Computed values

r2SCAN and PBEsol run on lithium gadolinium selenide (LiGdSe2) (#166) finished: position of the strongest infrared absorption band = 144 cm-1, maximum IR mode intensity = 927 km/mol, total infrared absorption intensity = 1619 km/mol, maximum polar-mode LO frequency ωLO = 297 cm-1
DFT-r2SCAN run on Lu4Zr3O12 (P-1) finished: position of the strongest infrared absorption band = 357 cm-1, maximum IR mode intensity = 2475 km/mol, total infrared absorption intensity = 18933 km/mol, maximum polar-mode LO frequency ωLO = 713 cm-1
r2SCAN and HSE06 run on silver tin fluoride (Ag2SnF8) (#12) finished: position of the strongest infrared absorption band = 533 cm-1, maximum IR mode intensity = 598 km/mol, total infrared absorption intensity = 2640 km/mol, maximum polar-mode LO frequency ωLO = 615 cm-1
r2SCAN+rVV10 and r2SCAN run on SeS (#5) finished: position of the strongest infrared absorption band = 419 cm-1, maximum IR mode intensity = 15.4 km/mol, total infrared absorption intensity = 25.8 km/mol, maximum polar-mode LO frequency ωLO = 421 cm-1
DFT-r2SCAN run on HfNF (#14) finished: position of the strongest infrared absorption band = 493 cm-1, maximum IR mode intensity = 1010 km/mol, total infrared absorption intensity = 3652 km/mol, maximum polar-mode LO frequency ωLO = 854 cm-1
DFT-r2SCAN run on BaAl2SiS6 (P1) finished: position of the strongest infrared absorption band = 455 cm-1, maximum IR mode intensity = 631 km/mol, total infrared absorption intensity = 4294 km/mol, maximum polar-mode LO frequency ωLO = 567 cm-1
DFT-r2SCAN run on RbCa(CO3)F (P-62m) finished: position of the strongest infrared absorption band = 1441 cm-1, maximum IR mode intensity = 2428 km/mol, total infrared absorption intensity = 3775 km/mol, maximum polar-mode LO frequency ωLO = 1535 cm-1
r2SCAN+rVV10 and r2SCAN run on Bi3O2S3 (#139) finished: position of the strongest infrared absorption band = 256 cm-1, maximum IR mode intensity = 2404 km/mol, total infrared absorption intensity = 10054 km/mol, maximum polar-mode LO frequency ωLO = 509 cm-1
DFT-r2SCAN run on LiYSiO4 (#14) finished: position of the strongest infrared absorption band = 905 cm-1, maximum IR mode intensity = 788 km/mol, total infrared absorption intensity = 4731 km/mol, maximum polar-mode LO frequency ωLO = 1036 cm-1
PBEsol+U run on BaMnAsF (#129) finished: position of the strongest infrared absorption band = 192 cm-1, maximum IR mode intensity = 364 km/mol, total infrared absorption intensity = 1099 km/mol, maximum polar-mode LO frequency ωLO = 337 cm-1
r2SCAN and HSE06 run on SrRuTeO6 (#149) finished: position of the strongest infrared absorption band = 397 cm-1, maximum IR mode intensity = 2629 km/mol, total infrared absorption intensity = 5451 km/mol, maximum polar-mode LO frequency ωLO = 706 cm-1
DFT-r2SCAN run on monoclinic Y2WO6 finished: position of the strongest infrared absorption band = 352 cm-1, maximum IR mode intensity = 1538 km/mol, total infrared absorption intensity = 9761 km/mol, maximum polar-mode LO frequency ωLO = 857 cm-1
DFT-r2SCAN run on A-type Pm2O3 finished: position of the strongest infrared absorption band = 208 cm-1, maximum IR mode intensity = 1769 km/mol, total infrared absorption intensity = 4323 km/mol, maximum polar-mode LO frequency ωLO = 599 cm-1
DFT-r2SCAN run on barium yttrium molybdenum oxide (Ba3Y2MoO9) (#15) finished: position of the strongest infrared absorption band = 523 cm-1, maximum IR mode intensity = 2272 km/mol, total infrared absorption intensity = 18300 km/mol, maximum polar-mode LO frequency ωLO = 737 cm-1
r2SCAN+U and HSE06 run on MgFeTi4O10 (Amm2) finished: position of the strongest infrared absorption band = 392 cm-1, maximum IR mode intensity = 4519 km/mol, total infrared absorption intensity = 22905 km/mol, maximum polar-mode LO frequency ωLO = 885 cm-1
DFT-r2SCAN run on Li4TaNb3O12 (R3) finished: position of the strongest infrared absorption band = 577 cm-1, maximum IR mode intensity = 8322 km/mol, total infrared absorption intensity = 30554 km/mol, maximum polar-mode LO frequency ωLO = 898 cm-1
r2SCAN and PBEsol+U run on calcium manganese nitride (Ca6MnN5) (#193) finished: position of the strongest infrared absorption band = 720 cm-1, maximum IR mode intensity = 3122 km/mol, total infrared absorption intensity = 10459 km/mol, maximum polar-mode LO frequency ωLO = 773 cm-1
r2SCAN+rVV10 and r2SCAN run on Sr2Ca2Sb2O (#139) finished: position of the strongest infrared absorption band = 300 cm-1, maximum IR mode intensity = 1643 km/mol, total infrared absorption intensity = 3338 km/mol, maximum polar-mode LO frequency ωLO = 350 cm-1
DFT-r2SCAN run on NaZn2(HPO4)(PO4) (P-1) finished: position of the strongest infrared absorption band = 3147 cm-1, maximum IR mode intensity = 2464 km/mol, total infrared absorption intensity = 9600 km/mol, maximum polar-mode LO frequency ωLO = 3192 cm-1
r2SCAN+rVV10 and r2SCAN run on barium magnesium aluminum arsenide (Ba2MgAl2As4) (#12) finished: position of the strongest infrared absorption band = 215 cm-1, maximum IR mode intensity = 568 km/mol, total infrared absorption intensity = 3579 km/mol, maximum polar-mode LO frequency ωLO = 402 cm-1
DFT-r2SCAN run on huntite-type HoAl3(BO3)4 finished: position of the strongest infrared absorption band = 1264 cm-1, maximum IR mode intensity = 5217 km/mol, total infrared absorption intensity = 17761 km/mol, maximum polar-mode LO frequency ωLO = 1468 cm-1
r2SCAN+rVV10 and r2SCAN run on cesium silver bismuth bromide (Cs2AgBiBr6) (#225) finished: position of the strongest infrared absorption band = 149 cm-1, maximum IR mode intensity = 1000 km/mol, total infrared absorption intensity = 1255 km/mol, maximum polar-mode LO frequency ωLO = 183 cm-1
DFT-r2SCAN run on MgNb2O4 (Pbcm) finished: position of the strongest infrared absorption band = 455 cm-1, maximum IR mode intensity = 931 km/mol, total infrared absorption intensity = 3453 km/mol, maximum polar-mode LO frequency ωLO = 725 cm-1
r2SCAN+rVV10 and r2SCAN run on lucabindiite (KAs4O6Cl) finished: position of the strongest infrared absorption band = 585 cm-1, maximum IR mode intensity = 5578 km/mol, total infrared absorption intensity = 7587 km/mol, maximum polar-mode LO frequency ωLO = 730 cm-1
DFT-r2SCAN run on Mg2AsPO7 (#8) finished: position of the strongest infrared absorption band = 1080 cm-1, maximum IR mode intensity = 841 km/mol, total infrared absorption intensity = 7659 km/mol, maximum polar-mode LO frequency ωLO = 1162 cm-1
DFT-r2SCAN run on CsLiSO3·2H2O (#8) finished: position of the strongest infrared absorption band = 3303 cm-1, maximum IR mode intensity = 2171 km/mol, total infrared absorption intensity = 9757 km/mol, maximum polar-mode LO frequency ωLO = 3465 cm-1
r2SCAN+U and HSE06 run on erbium chromium oxide (ErCrO4) (#98) finished: position of the strongest infrared absorption band = 771 cm-1, maximum IR mode intensity = 2220 km/mol, total infrared absorption intensity = 5684 km/mol, maximum polar-mode LO frequency ωLO = 951 cm-1
r2SCAN and HSE06 run on barium bismuth ruthenium oxide (BaBiRuO6) (#149) finished: position of the strongest infrared absorption band = 428 cm-1, maximum IR mode intensity = 3716 km/mol, total infrared absorption intensity = 7708 km/mol, maximum polar-mode LO frequency ωLO = 648 cm-1
r2SCAN+rVV10 and r2SCAN run on sodium tin nitride (NaSnN) (#186) finished: position of the strongest infrared absorption band = 415 cm-1, maximum IR mode intensity = 1762 km/mol, total infrared absorption intensity = 2120 km/mol, maximum polar-mode LO frequency ωLO = 540 cm-1
r2SCAN+U and HSE06 run on LaMnSbO6 (#149) finished: position of the strongest infrared absorption band = 466 cm-1, maximum IR mode intensity = 3144 km/mol, total infrared absorption intensity = 7823 km/mol, maximum polar-mode LO frequency ωLO = 719 cm-1
r2SCAN+rVV10 and r2SCAN run on Cu3TaTe3Se (R3m) finished: position of the strongest infrared absorption band = 229 cm-1, maximum IR mode intensity = 57.8 km/mol, total infrared absorption intensity = 133 km/mol, maximum polar-mode LO frequency ωLO = 272 cm-1
r2SCAN+U and HSE06 run on barium cobalt oxide (BaCoO2) (#152) finished: position of the strongest infrared absorption band = 504 cm-1, maximum IR mode intensity = 833 km/mol, total infrared absorption intensity = 2560 km/mol, maximum polar-mode LO frequency ωLO = 630 cm-1